{"compound": "NaScSe2", "space_group": "R-3m", "method": "DFT-r2SCAN", "net magnetic moment [μB/formula unit]": 0.00}
{"compound": "CaZn2O3", "space_group": "No. 71", "method": "r2SCAN+rVV10", "net moment [μB/formula unit]": 0.00}
{"compound": "BaZnPF", "space_group": "No. 129", "method": "r2SCAN+rVV10", "magnetic moment per formula unit [μB]": 0.00}
{"compound": "Y2GaSi", "space_group": "No. 38", "method": "DFT-r2SCAN", "net moment per formula unit [μB]": 0.00}
{"compound": "Sc2AgAl", "space_group": "No. 225", "method": "DFT-PBE", "total magnetic moment [μB per formula unit]": 0.00}
{"compound": "Ra2Cu2VF12", "space_group": "No. 2", "method": "r2SCAN+U", "remark": "the magnetic order is undecided", "net moment m per formula unit [μB]": 1.00}
{"compound": "MgGe", "space_group": "No. 62", "method": "DFT-r2SCAN", "total spin moment [μB/formula unit]": 0.00}
{"compound": "K3Ta3Si2O13", "space_group": "No. 189", "method": "DFT-HSE06", "magnetic moment per formula unit [μB]": 0.00}